Formula & Symmetry & Functional & Remark & Result \\
\hline
caesium silver antimony chloride double perovskite & #225 & PBEsol & - & volume of the conventional unit cell (40 atoms) 1181 Å³ \\
Y2AsBr2 & #164 & r²SCAN & - & cell volume 145.3 Å³; number of atoms in the cell 5; volume per atom 29.06 Å³ \\
cubic Laves phase Mo2Hf & - & r²SCAN & - & volume of the unit cell 429.6 Å³; number of atoms in the cell 24 \\
ThCr2Si2-type SrCo2P2 & I4/mmm & MACE-MPA-0 (machine-learned potential) & - & cell volume V 167.6 Å³; number of formula units Z 2 \\
CaCuSn & P-62m & PET-OMAD-S (machine-learned potential) & - & volume of the unit cell (9 atoms) 189.0 Å³ \\
magnesium manganese chromium oxide (Mg3Mn3CrO8) & #12 & PBE+U & - & unit-cell volume (Z = 2) 321.6 Å³ \\
zinc oxide (Zn3O4) & #227 & PBE+U & - & unit cell volume (Z = 8) 619.0 Å³ \\
Mg3Ga & Pm-3m & PET-OMat-S (machine-learned potential) & - & volume of the conventional unit cell 81.92 Å³; number of formula units Z 1 \\
intermetallic NbCu3 & #123 & LDA & - & conventional cell volume 50.01 Å³; number of formula units Z 1; volume per atom 12.50 Å³ \\
ordered Sn0.5Ge0.5Se & #2 & SCAN+rVV10 & - & unit cell volume 196.0 Å³; number of atoms in the cell 8; volume per atom 24.50 Å³ \\
niobium rhenium sulfide (Nb3ReS8) & #160 & GFN1-xTB (tight binding) & doubtful: it relaxed to a cell whose proportions differ from the given one's by over 8% & unit cell volume (hexagonal axes) 558.2 Å³; number of formula units Z 3; volume per atom 15.51 Å³ \\
cesium americium iodide (CsAmI3) & #63 & r2SCAN+rVV10 & - & cell volume (20 atoms) 902.2 Å³ \\
lanthanum aluminum indium telluride (LaAl2In3Te6) & #8 & PBEsol & - & conventional cell volume (Z = 2) 714.8 Å³ \\
ordered Hf0.5Zr0.5Ge & #6 & r²SCAN & - & cell volume 73.75 Å³; number of atoms in the cell 4 \\
C16H11BrO & #1 & r2SCAN+D3(BJ) & - & unit cell volume (Z = 1) 296.4 Å³ \\
scandium aluminum nitride (Sc5AlN6) & #12 & r²SCAN & - & unit-cell volume (Z = 2) 261.7 Å³ \\
C4H12Cu3Mo2N2O10 & P-1 & r2SCAN+U+rVV10 & - & unit cell volume 292.4 Å³; number of formula units Z 1; volume per atom 8.860 Å³ \\
intermetallic Zr3TaPt4Pd8 & #139 & PBEsol & - & cell volume 498.9 Å³; number of atoms in the cell 32; volume per atom 15.59 Å³ \\
EuRe2Os2B4 & P-4 & r²SCAN & - & unit cell volume (Z = 2) 231.1 Å³; volume per atom 12.84 Å³ \\
intermetallic SrCoAl4 & #51 & r²SCAN & - & unit cell volume (12 atoms) 226.2 Å³; volume per atom 18.85 Å³ \\
scheelite-type BaWO4 & I41/a & PBE & - & volume of the conventional unit cell (24 atoms) 424.9 Å³ \\
IrRu5 & Cmmm & PBEsol & - & cell volume 161.7 Å³; number of formula units Z 2; volume per atom 13.48 Å³ \\
SrPdF4 & I4/mcm & MACE-MPA-0 (machine-learned potential) & - & volume of the unit cell 381.1 Å³; number of atoms in the cell 24; volume per atom 15.88 Å³ \\
CrMnBaCsN4 & #57 & r²SCAN & - & unit cell volume (Z = 4) 562.2 Å³; volume per atom 17.57 Å³ \\
15R-zinc monosulfide & - & PBEsol & - & cell volume V (hexagonal axes, 30 atoms) 576.5 Å³ \\
potassium sodium zinc phosphide (KNaZn2P2) & #164 & r2SCAN+rVV10 & - & cell volume 129.3 Å³; number of formula units Z 1 \\
VSiGe & #153 & LDA & - & cell volume V 117.7 Å³; number of atoms in the cell 9; volume per atom 13.07 Å³ \\
intermetallic TaW4 & #87 & r²SCAN & - & volume of the unit cell (10 atoms) 162.4 Å³; volume per atom 16.24 Å³ \\
vanadium indium nitride (V2InN) & #194 & r²SCAN & - & conventional cell volume 109.0 Å³; number of formula units Z 2 \\
vanadium gallium phosphide (V2GaP) & #194 & PET-MAD-S 1.6 (machine-learned potential) & - & cell volume (Z = 2) 116.6 Å³; volume per atom 14.57 Å³ \\
LaZnAl & Imm2 & PET-MAD-S 1.6 (machine-learned potential) & - & cell volume (Z = 4) 277.4 Å³ \\
scandium titanium nitride (ScTi3N4) & #221 & PBE & - & unit-cell volume 80.16 Å³; number of atoms in the cell 8 \\